According to r2SCAN meta-GGA, Cr₃RhN in Pm-3m has a magnetic moment of 0.00 μB per formula unit. According to r2SCAN+U, Li₃Mn₂In₃O₈ in C222 has a magnetic moment of 0.00 μB per formula unit. At the r2SCAN meta-GGA level, PbFCl-type europium oxide chloride shows a magnetic moment of 6.0 μB per formula unit. At the GGA-PBEsol level, MnCo2Al in I4/mmm (remark: doubtful) shows a magnetic moment of 0.00 μB per formula unit. At the r2SCAN+rVV10 level, Na₃W₂O₇ in Cmc2₁ shows a magnetic moment of 0.00 μB per formula unit. According to GGA-PBEsol, Co3Au3Sn2 in Pmm2 (remark: another spin order may be lower) has a magnetic moment of 4.10 μB per formula unit. According to r2SCAN+rVV10, Cs₂NaCrCl₆ in Fm-3m has a magnetic moment of 0.00 μB per formula unit. According to GGA-PBE, CuIn₂SnO₆ in P-6m2 (remark: another spin order may be lower) has a magnetic moment of 1.09 μB per formula unit. According to GGA-PBEsol, MgScMn₂Al in I-4m2 (remark: another spin order may be lower) has a magnetic moment of 2.12 μB per formula unit. At the r2SCAN meta-GGA level, Fe₂Pt in I4₁/amd shows a magnetic moment of 6.38 μB per formula unit. According to r2SCAN+D4, SiAsS in P-1 has a magnetic moment of 0.00 μB per formula unit. According to r2SCAN meta-GGA, Na₂PdHg in F-43m has a magnetic moment of 0.00 μB per formula unit. At the r2SCAN+rVV10 level, MnPo in F-43m shows a magnetic moment of 0.00 μB per formula unit. According to r2SCAN meta-GGA, ZnMo₂O₇ in C2 has a magnetic moment of 0.00 μB per formula unit. According to GGA-PBE, CsSn(CO₃)F in P-6m2 has a magnetic moment of 0.00 μB per formula unit. According to GGA-PBE, CrTiHfN₃ in P3m1 (remark: another spin order may be lower) has a magnetic moment of 1.98 μB per formula unit. According to r2SCAN+U+rVV10, Cd₂CoBr₆ in P-31m has a magnetic moment of 0.00 μB per formula unit. At the r2SCAN meta-GGA level, LiCa₂NTe in P4/mmm shows a magnetic moment of 0.00 μB per formula unit. At the GGA-PBE level, Cs2CuF5 in I4/mmm shows a magnetic moment of 1.00 μB per formula unit. At the r2SCAN+U level, CsUBr₅ in C2/c shows a magnetic moment of 0.00 μB per formula unit. According to HSE06 hybrid DFT, Sr₂ZnTeO₆ in P2₁/c has a magnetic moment of 0.00 μB per formula unit. According to r2SCAN+rVV10, CaNi in P63/mmc (remark: the magnetic order is undecided) has a magnetic moment of 0.1 μB per formula unit. According to optB86b-vdW, NbI₅ (niobium(V) iodide) in P6₃/mmc has a magnetic moment of 0.00 μB per formula unit. At the B3LYP level, Zn₈Be₈TiGe₁₅N₃₂ in P-4 shows a magnetic moment of 0.00 μB per formula unit. At the r2SCAN+rVV10 level, LiBaBiTe in Imm2 shows a magnetic moment of 0.00 μB per formula unit. According to r2SCAN+rVV10, Cu₂TeCl in P4mm has a magnetic moment of 0.00 μB per formula unit. According to r2SCAN meta-GGA, LaCo6Si4 in P-6m2 has a magnetic moment of 0.00 μB per formula unit. According to r2SCAN meta-GGA, Gd₃GaO in Pm-3m (remark: other calculations of this phase find no net moment) has a magnetic moment of 22.36 μB per formula unit. According to GGA-PBEsol, Y5CoHg4 in P4/mmm (remark: another spin order may be lower) has a magnetic moment of 0.52 μB per formula unit. At the HSE06 hybrid DFT level, Sc₇HfV₇O₂₈(CO₄) in Fmm2 shows a magnetic moment of 0.00 μB per formula unit. At the r2SCAN meta-GGA level, Sc₃SiB₆ in Imma shows a magnetic moment of 0.00 μB per formula unit. According to r2SCANh, Mg12CdZn23O36 in Cm has a magnetic moment of 0.00 μB per formula unit.